First-principles data

With HSE, we obtain for InScLaMg (space group #44) a volume of the conventional unit cell of 212.2 Å³, a number of formula units Z of 2 and a volume per atom of 26.52 Å³.
Calculations on BeYCsTe3 (space group #63) with r²SCAN yield a conventional cell volume of 859.0 Å³, a number of formula units Z of 4 and a volume per atom of 35.79 Å³.
Calculations on Al8B4C3 (space group #167) with r²SCAN yield a unit cell volume (hexagonal axes) of 1023 Å³ and a number of atoms in the cell of 90.
Calculations on La2IrInC (space group P4/mmm) with r²SCAN yield a unit cell volume (Z = 1) of 117.5 Å³.
With SevenNet-l3i5 (machine-learned potential), we obtain for AlIn3O6 (space group Pm) a volume of the unit cell of 127.6 Å³ and a number of formula units Z of 1.
Calculations on Hg4ZnMgSe4Te2 (space group #8) with GGA-PBEsol yield a unit cell volume (24 atoms) of 696.4 Å³ and a volume per atom of 29.01 Å³.
With r²SCAN, we obtain for Y2B2O4SeS (space group #8) a unit-cell volume of 378.6 Å³ and a number of formula units Z of 2.
Calculations on rutile SnO2 (space group P42/mnm) with r²SCAN yield a unit cell volume of 72.51 Å³ and a number of atoms in the cell of 6.
Calculations on ZnNiN (space group P4/mmm) with vdW-DF2 yield a cell volume of 36.82 Å³, a number of formula units Z of 1 and a volume per atom of 12.27 Å³.
Calculations on Cs2H2Te (space group #15) with GGA-PBEsol yield a cell volume V of 671.9 Å³ and a number of formula units Z of 4.
With GGA-PBE, we obtain for Si3As4 (space group P63/m) a cell volume V of 358.9 Å³ and a number of formula units Z of 2.
With r²SCAN, we obtain for PbCdBa (space group #187) a cell volume V of 109.3 Å³, a number of formula units Z of 1 and a volume per atom of 36.44 Å³.
Calculations on ordered In0.375Ga0.125Al0.5Sb (space group #6) with vdW-DF2 yield a volume of the unit cell of 561.9 Å³ and a number of atoms in the cell of 16.
Calculations on HfSr2S4 (space group #55) with r²SCAN yield a volume of the unit cell of 349.7 Å³, a number of atoms in the cell of 14 and a volume per atom of 24.98 Å³.
With r²SCAN+rVV10, we obtain for AgBeGaTe3 (space group Cm) a volume of the unit cell (12 atoms) of 327.5 Å³ and a volume per atom of 27.29 Å³.
Calculations on CoNi3 (space group P-6m2) with r²SCAN+rVV10 yield a unit cell volume of 41.88 Å³ and a number of atoms in the cell of 4.
With r²SCAN+rVV10, we obtain for PdNbS3 (space group #12) a unit-cell volume of 798.4 Å³, a number of atoms in the cell of 40 and a volume per atom of 19.96 Å³.
Calculations on body-centered cubic silver with EAM (force field) yield a cell volume (2 atoms) of 35.34 Å³ and a volume per atom of 17.67 Å³.
With HSE, we obtain for hexagonal niobium diboride a unit-cell volume (Z = 1) of 27.32 Å³ and a volume per atom of 9.106 Å³.
With r²SCAN, we obtain for Al3Fe4Ge (space group #229) a conventional cell volume of 183.9 Å³ and a number of atoms in the cell of 16.
With SevenNet-l3i5+D3(BJ) (machine-learned potential), we obtain for Sr2TiSnO6 (space group I4/m) a unit cell volume of 254.7 Å³, a number of formula units Z of 2 and a volume per atom of 12.73 Å³.
With r²SCAN, we obtain for TaAuS2 (space group #187) a unit cell volume (Z = 1) of 74.48 Å³.
Calculations on ReW4Si2B (space group #140) with r²SCAN yield a cell volume of 427.2 Å³, a number of atoms in the cell of 32 and a volume per atom of 13.35 Å³.
Calculations on chalcopyrite copper gallium sulfide with GGA-PBEsol yield a cell volume (Z = 4) of 292.5 Å³.